Computed values

r²SCAN predicts that IrZnGe2 (Cmcm) has an elastic constant (C44) of 49.5 GPa, an elastic constant (C55) of 95.4 GPa and an elastic constant (C66) of 37.8 GPa.
r²SCAN predicts that tetragonal hafnium palladium arsenide HfPd5As (P4/mmm, no. 123) has an elastic constant (C11) of 220 GPa, an elastic constant (C12) of 150 GPa, an elastic constant (C13) of 144 GPa, an elastic constant (C33) of 212 GPa, an elastic constant (C44) of 61.7 GPa and an elastic constant (C66) of 78.7 GPa.
r²SCAN predicts that tetragonal K2Li(NH2)3 (P4_2/m, no. 84) has an elastic constant (C16) of -1.3 GPa.
r²SCAN predicts that Ti5V (Amm2) has an elastic constant (C44) of 54.2 GPa, an elastic constant (C55) of 33.2 GPa and an elastic constant (C66) of 52.5 GPa.
r2SCAN+U predicts that Ba4Co3NbO12 (P1) has an elastic constant (C11) of 241 GPa, an elastic constant (C12) of 78.2 GPa, an elastic constant (C13) of 68.6 GPa, an elastic constant (C22) of 238 GPa, an elastic constant (C23) of 68.6 GPa and an elastic constant (C33) of 282 GPa.
r2SCAN+rVV10 predicts that La3AlC3 (Pmma) has an elastic constant (C44) of 32.2 GPa, an elastic constant (C55) of 32.9 GPa and an elastic constant (C66) of 44.5 GPa.
r²SCAN predicts that YbRuB4 (Pbam) has an elastic constant (C44) of 180 GPa, an elastic constant (C55) of 186 GPa and an elastic constant (C66) of 216 GPa.
r²SCAN gives Y4Ni3C5 (C2/m) an elastic constant (C46) of -7.9 GPa.
r²SCAN gives La2RhIr3Sn4 (P-4m2) an elastic constant (C11) of 177 GPa, an elastic constant (C12) of 98.0 GPa, an elastic constant (C13) of 115 GPa, an elastic constant (C33) of 189 GPa, an elastic constant (C44) of 34.9 GPa and an elastic constant (C66) of 38.6 GPa.
r²SCAN gives CaLaRh2As2 (Imm2) an elastic constant (C11) of 138 GPa, an elastic constant (C12) of 63.4 GPa, an elastic constant (C13) of 92.2 GPa, an elastic constant (C22) of 137 GPa, an elastic constant (C23) of 94.2 GPa and an elastic constant (C33) of 178 GPa.
r2SCAN+rVV10 predicts that orthorhombic SbSeI (antimony selenoiodide) (Pnma, no. 62) has an elastic constant (C44) of 17.7 GPa, an elastic constant (C55) of 8.4 GPa and an elastic constant (C66) of 6.8 GPa.
r²SCAN predicts that Sc2HfTiN4 (P2/m) has an elastic constant (C46) of 6.5 GPa.
r²SCAN gives orthorhombic calcium rhodium nitride Ca3RhN3 (Cmcm, no. 63) an elastic constant (C44) of 52.4 GPa, an elastic constant (C55) of 43.4 GPa and an elastic constant (C66) of 42.0 GPa.
r²SCAN predicts that tetragonal intermetallic Mg4In4Ga (I4/mmm, no. 139) (remark: elastically unstable) has an elastic constant (C11) of 52.3 GPa, an elastic constant (C12) of 56.2 GPa, an elastic constant (C13) of 32.0 GPa, an elastic constant (C33) of 87.8 GPa, an elastic constant (C44) of 13.8 GPa and an elastic constant (C66) of 9.3 GPa.
r²SCAN predicts that rhombohedral BaSnO3 (barium tin oxide) (R-3, no. 148) has an elastic constant (C11) of 198 GPa, an elastic constant (C12) of 106 GPa, an elastic constant (C13) of 60.6 GPa, an elastic constant (C33) of 126 GPa, an elastic constant (C44) of 36.8 GPa and an elastic constant (C14) of 8.8 GPa.
r2SCAN+U predicts that AgZnCoF6 (Cc) has an elastic constant (C46) of 5.1 GPa.
r²SCAN gives orthorhombic ZnGeO3 (zinc metagermanate) (Amm2, no. 38) an elastic constant (C44) of 17.7 GPa, an elastic constant (C55) of 39.5 GPa and an elastic constant (C66) of 32.1 GPa.
r²SCAN predicts that Ca3Rh2As4 (C2/m) has an elastic constant (C44) of 10.0 GPa, an elastic constant (C55) of 31.7 GPa, an elastic constant (C66) of 37.9 GPa, an elastic constant (C15) of 19.0 GPa, an elastic constant (C25) of 3.2 GPa and an elastic constant (C35) of 2.8 GPa.
r²SCAN predicts that Y2CoRhGa4 (Amm2) has an elastic constant (C44) of 7.9 GPa, an elastic constant (C55) of 43.8 GPa and an elastic constant (C66) of 73.3 GPa.
r²SCAN predicts that monoclinic Rb3Co(CN)6 (rubidium hexacyanocobaltate(III)) (P2_1/c, no. 14) has an elastic constant (C46) of -0.4 GPa.
r²SCAN predicts that MgCu2Au2 (C2/m) has an elastic constant (C44) of 60.7 GPa, an elastic constant (C55) of 37.8 GPa, an elastic constant (C66) of 47.5 GPa, an elastic constant (C15) of -25.6 GPa, an elastic constant (C25) of -7.0 GPa and an elastic constant (C35) of 18.9 GPa.
r²SCAN predicts that orthorhombic Pb2(CO3)F2 (Pbcn, no. 60) has an elastic constant (C11) of 100 GPa, an elastic constant (C12) of 54.7 GPa, an elastic constant (C13) of 45.7 GPa, an elastic constant (C22) of 94.6 GPa, an elastic constant (C23) of 39.2 GPa and an elastic constant (C33) of 59.4 GPa.
r²SCAN predicts that Ca2InSbO6 (C2/m) has an elastic constant (C46) of -2.4 GPa.
r2SCAN+U predicts that triclinic barium copper chromium fluoride Ba2Cu2CrF12 (P-1, no. 2) has an elastic constant (C24) of 1.2 GPa, an elastic constant (C25) of 0.5 GPa, an elastic constant (C26) of -3.6 GPa, an elastic constant (C34) of -3.0 GPa, an elastic constant (C35) of -2.5 GPa and an elastic constant (C36) of -3.4 GPa.
r2SCAN+rVV10 gives triclinic C9H3F5O2 (P-1, no. 2) an elastic constant (C44) of 9.2 GPa, an elastic constant (C55) of 10.0 GPa, an elastic constant (C66) of 9.0 GPa, an elastic constant (C14) of 0.1 GPa, an elastic constant (C15) of 2.0 GPa and an elastic constant (C16) of -1.5 GPa.
r²SCAN predicts that tetragonal LaZn2PN4 (I-42m, no. 121) has an elastic constant (C11) of 315 GPa, an elastic constant (C12) of 122 GPa, an elastic constant (C13) of 134 GPa, an elastic constant (C33) of 164 GPa, an elastic constant (C44) of 104 GPa and an elastic constant (C66) of 94.1 GPa.
r²SCAN predicts that tetragonal intermetallic VMo8 (I4/mmm, no. 139) has an elastic constant (C11) of 482 GPa, an elastic constant (C12) of 156 GPa, an elastic constant (C13) of 155 GPa, an elastic constant (C33) of 483 GPa, an elastic constant (C44) of 99.1 GPa and an elastic constant (C66) of 99.0 GPa.
r2SCAN+rVV10 predicts that C9H9CuIN3 (P-1) has an elastic constant (C11) of 16.2 GPa, an elastic constant (C12) of 10.5 GPa, an elastic constant (C13) of 5.7 GPa, an elastic constant (C22) of 19.8 GPa, an elastic constant (C23) of 10.0 GPa and an elastic constant (C33) of 39.8 GPa.
r2SCAN+U predicts that monoclinic MnTiO3 (manganese(II) titanate) (C2/m, no. 12) has an elastic constant (C44) of 35.2 GPa, an elastic constant (C55) of 62.1 GPa, an elastic constant (C66) of 54.6 GPa, an elastic constant (C15) of -16.4 GPa, an elastic constant (C25) of 3.0 GPa and an elastic constant (C35) of 40.0 GPa.
r²SCAN gives monoclinic calcium tin molybdenum oxide Ca2SnMoO6 (P2_1/c, no. 14) an elastic constant (C44) of 85.6 GPa, an elastic constant (C55) of 70.3 GPa, an elastic constant (C66) of 91.4 GPa, an elastic constant (C15) of 4.4 GPa, an elastic constant (C25) of -2.5 GPa and an elastic constant (C35) of 8.0 GPa.
r²SCAN predicts that orthorhombic intermetallic BaSrSn3 (Cmcm, no. 63) has an elastic constant (C44) of 6.9 GPa, an elastic constant (C55) of 27.5 GPa and an elastic constant (C66) of 13.5 GPa.
r²SCAN predicts that La6N3SeS2 (C2/m) has an elastic constant (C46) of -13.4 GPa.